Computed values

## Pd4Au2Bi3 [C2/m]
DFT (r2SCAN) results
E above hull: 85 meV/atom
cohesive energy per atom: 3.49 eV atom⁻¹
electronic DOS g(EF): 0.28 per eV per atom
band-structure Sommerfeld coefficient γ_band: 6.03 mJ/(mol K²)
mass density: 13.2 g/cm³
formation energy with SOC: -0.089 eV atom⁻¹